First-principles data

Q: What does r²SCAN+rVV10 give for MoSeTe [P3̄m1]?
A: The unit cell volume (Z = 2) is 138.5 Å³.

Q: What does HSE give for BaMgPF [P4/nmm]?
A: The unit cell volume is 177.4 Å³ and the number of formula units Z is 2.

Task: estimate the r²SCAN+D3(BJ) result for C26H18Se2 [P-1] (remark: doubtful: the cell isn't fully relaxed).
Answer: unit cell volume 956.1 Å³ and number of formula units Z 2

Task: estimate the r²SCAN result for CaAgAl₄ [F4̄3m].
Answer: unit cell volume 470.7 Å³ and number of formula units Z 4

Task: estimate the HSE result for TiWCN [Amm2].
Answer: unit cell volume (16 atoms) 160.7 Å³

Task: estimate the r²SCAN result for MgInGa₂ [Pmmn].
Answer: unit cell volume (Z = 2) 163.4 Å³

Task: estimate the rev-vdW-DF2 result for Na₂Sn₂Se₃ [C2/c].
Answer: unit cell volume 784.0 Å³ and number of formula units Z 4

Q: What does r²SCAN+rVV10 give for Rb₂K₂O(O₂) [Cmmm]?
A: The unit cell volume is 360.5 Å³ and the number of formula units Z is 2.

Task: estimate the revPBE result for La₃AgAu₂O₆ [C2/m].
Answer: unit cell volume 488.8 Å³ and number of formula units Z 2

Q: What does GGA-PBE give for NaH [P63/mmc]?
A: The unit cell volume (4 atoms) is 66.60 Å³ and the volume per atom is 16.65 Å³.

Task: estimate the r²SCAN result for U4BN4 [Cmcm].
Answer: unit cell volume 498.2 Å³, number of formula units Z 4 and volume per atom 13.84 Å³

Task: estimate the r²SCAN result for YPdGeSi [Cmcm].
Answer: unit cell volume 298.4 Å³ and number of formula units Z 4

Q: What does r²SCAN give for PbSnSSe [Cm]?
A: The unit cell volume is 444.2 Å³ and the number of atoms in the cell is 16.

Task: estimate the GGA-PBEsol result for K₅CuAs₂ [R3̄m].
Answer: unit cell volume (hexagonal axes) 724.7 Å³, number of atoms in the cell 24 and volume per atom 30.20 Å³

Task: estimate the r²SCAN+rVV10 result for Mg8Hg23RhSe32 [P-42m].
Answer: unit cell volume 1795 Å³ and number of formula units Z 1

Task: estimate the GGA-PBEsol result for InAl₂N₃ [Cm].
Answer: unit cell volume 286.9 Å³, number of formula units Z 4 and volume per atom 11.96 Å³

Q: What does OFR2 give for Hf2MoRu [P4/mmm]?
A: The unit cell volume is 68.62 Å³ and the number of formula units Z is 1.

Task: estimate the LDA result for Ga₂CS [I4̄2d].
Answer: unit cell volume (16 atoms) 247.2 Å³

Q: What does r²SCAN+U give for Ag₂Ni₃Mn₃FePt(AsO₄)₂(PO₄)₄ [C2]?
A: The unit cell volume is 931.2 Å³ and the number of formula units Z is 2.

Q: What does optPBE-vdW give for Pt₅CuP [P4/mmm]?
A: The unit cell volume is 108.1 Å³ and the number of atoms in the cell is 7.

Q: What does PET-OMat-S (machine-learned potential) give for FeCoNi [Pnma]?
A: The unit cell volume is 127.7 Å³ and the number of atoms in the cell is 12.

Q: What does optB86b-vdW give for Mg₂ZnBN₃ [P6₃/mmc]?
A: The unit cell volume is 171.0 Å³ and the number of formula units Z is 2.

Q: What does r²SCAN give for TaNbRh₄Al₆ [I4/mmm]?
A: The unit cell volume is 343.7 Å³ and the number of formula units Z is 2.

Q: What does r²SCAN+rVV10 give for In [P4₁32]?
A: The unit cell volume (20 atoms) is 527.2 Å³.

Q: What does PBE+D3(BJ) give for InTe [R3m]?
A: The unit cell volume (hexagonal axes) is 422.1 Å³ and the number of formula units Z is 6.

Task: estimate the vdW-DF3-opt1 result for SrCaAgBi [F4̄3m].
Answer: unit cell volume (Z = 4) 461.7 Å³

Task: estimate the r²SCAN result for Cd₅OSe₄ [I4̄m2].
Answer: unit cell volume (Z = 2) 511.6 Å³

Q: What does r²SCAN give for Ca₂Cu₂SbP [P6̄m2]?
A: The unit cell volume is 125.7 Å³, the number of formula units Z is 1 and the volume per atom is 20.95 Å³.

Q: What does GGA-PBE give for Na2TaNbO6 [R3]?
A: The unit cell volume (hexagonal axes) is 399.3 Å³, the number of formula units Z is 3 and the volume per atom is 13.31 Å³.

Q: What does r²SCAN give for La₂Ir₇ [P6₃/mmc]?
A: The unit cell volume (36 atoms) is 658.1 Å³.

Task: estimate the GGA-PBEsol result for Ag₂ZnSiSe₂S₂ [C2].
Answer: unit cell volume 347.4 Å³, number of formula units Z 2 and volume per atom 21.71 Å³

Q: What does LDA give for Na₂Mg₂CS [P4mm]?
A: The unit cell volume is 105.5 Å³ and the number of atoms in the cell is 6.